{"formula": "Ba2Sr2Ni7GaV8O32", "sg": "No. 1", "xc": "r2SCAN+U", "conventional cell volume [Å³]": 626.1, "number of formula units Z": 1}
{"formula": "PdB", "sg": "No. 63", "xc": "HSE06 hybrid DFT", "cell volume [Å³]": 82.30, "number of atoms in the cell": 8}
{"formula": "CuAgPbTe3", "sg": "No. 1", "xc": "PET-MAD-S 1.6 (machine-learned potential)", "cell volume V [Å³]": 194.0, "number of formula units Z": 1}
{"formula": "PbReO3", "sg": "No. 186", "xc": "MACE-MPA-0 (machine-learned potential)", "remark": "doubtful: it relaxed to a cell whose proportions differ from the given one's by over 8%", "unit cell volume (Z = 2) [Å³]": 156.5}
{"formula": "In3AlAs4", "sg": "I-42m", "xc": "HSE06 hybrid DFT", "unit-cell volume [Å³]": 430.6, "number of atoms in the cell": 16}
{"formula": "NiAs-type MgSe", "sg": "P63/mmc", "xc": "r2SCAN meta-GGA", "unit cell volume [Å³]": 81.80, "number of atoms in the cell": 4, "volume per atom [Å³]": 20.45}
{"formula": "KHSeO4", "sg": "No. 14", "xc": "r2SCAN+rVV10", "conventional cell volume (Z = 4) [Å³]": 400.7, "volume per atom [Å³]": 14.31}
{"formula": "Cs5USe5", "sg": "No. 12", "xc": "r2SCAN+rVV10", "volume of the conventional unit cell (22 atoms) [Å³]": 862.2}